Simulation summary

According to GAM, HfTiNi2Si2 in R3m has a me* of 0.79 mₑ.

At the r2SCAN+rVV10 with HSE06 band edges level, Pbcn Mo2C(010) on P63mc AlN(10-10) (remark: this method failed a lab check: a barrier's change between two metals on one substrate) shows a Schottky barrier to the conduction band of 2.45 eV and a Schottky barrier to the valence band of 3.19 eV.

At the PBEsol level, a neutral Ag vacancy in Au5Ag in Amm2 (36-atom cell, Ag-rich) shows a ΔEf of 0.9 eV.

According to HSE06 + SOC, electrons in Cu2ZrTeS2 in C2/m has a thermopower at 900 K for a doping level of 1e+18 cm⁻³ of 49 μV K⁻¹, a thermopower at 900 K for a doping level of 1e+19 cm⁻³ of -374 μV K⁻¹, a thermopower at 900 K for a doping level of 1e+20 cm⁻³ of -227 μV K⁻¹ and a thermopower at 900 K for a doping level of 1e+21 cm⁻³ of -67 μV K⁻¹.

At the r²SCAN level, Rb₃MoN₃ in Cmcm, orthorhombic shows an atomic volume of 22 Å3/atom.

According to TM, Ge₆SnSSe₆ in R3m, rhombohedral (remark: doubtful: it includes the strain energy of another functional's geometry) has an enthalpy of formation of -0.2 eV atom⁻¹.

According to r²SCAN, CoPtGe₂ in P2₁/m, monoclinic has a CIE L* of 77, a CIE 1976 a* coordinate of 0.00, a CIELAB yellow-blue coordinate b* of 5 and a C*ab of 5.

According to r²SCAN, Ca₃YAs₃ in P2₁3, cubic has an electron density-of-states effective mass of 8.1 mₑ, a NC (300 K) of 5.7e+20 cm^-3, a spacing of the two lowest CBs of 0.00 eV, a hole effective mass of 0.38 mₑ, a m*_DOS,h of 0.72 mₑ and an effective DOS Nv (T = 300 K) of 1.5e+19 cm^-3.

According to r²SCAN, CaAg₄P₂ in Cmmm, orthorhombic has a C44 of 26.8 GPa, a C55 of 36.4 GPa and a C66 of 22.4 GPa.

According to r²SCAN, K₃CaCd₂F₉ in P3̄m1, trigonal has an average atomic basin volume of potassium from Bader analysis of 21.5 Å^3, an average atomic basin volume of calcium from Bader analysis of 11.1 Å^3, an average atomic basin volume of cadmium from Bader analysis of 13.7 Å^3 and an average atomic basin volume of fluorine from Bader analysis of 16.9 Å^3.

According to r²SCAN, the (210) surface plane of FeB-type YPt in Pnma, orthorhombic (Pt-terminated, with Y beneath) has a workfunction of 3.4 eV.

At the r²SCAN level, La₂ZrPt₃Ge₄ in P4̄m2, tetragonal shows a shear modulus of 40.3 GPa, an elastic modulus (E) of 109 GPa, a Poisson's ratio ν of 0.35, a D_calc of 10.1 g cm⁻³, a bulk modulus under hydrostatic loading of 124 GPa and an AU of 0.01.